Computed values

Q: What does PBEsol give for NaCrP2S7 in C2 (remark: other calculations of this phase find no net moment)?
A: The net moment is 3.00 μB/formula unit.

Q: What does r2SCAN give for Y3Th2Si3 in P63/mcm?
A: The magnetic moment is 0.00 μB per formula unit.

Q: What does r2SCAN give for scheelite-type LuVO4 in I4_1/a?
A: The total spin moment is 0.00 μB per formula unit.

Q: What does PBEsol+SOC give for TaRuFe4 in F-43m?
A: The total spin moment is 7.52 μB per formula unit.

Task: estimate the PBE result for Cr3Ir3SiP2 in Amm2.
Answer: total spin moment per formula unit 0.00 μB

Q: What does r2SCAN give for LaTb18Os35Si36 in C2 (remark: 4f moments left out)?
A: The magnetic moment per formula unit is 0.00 μB.

Q: What does r2SCAN give for SrBi2Cr2O7 in C2?
A: The total spin moment is 0.00 μB per formula unit.

Task: estimate the r2SCAN+rVV10 result for CsSbP2S6 in P21.
Answer: net moment 0.00 μB/formula unit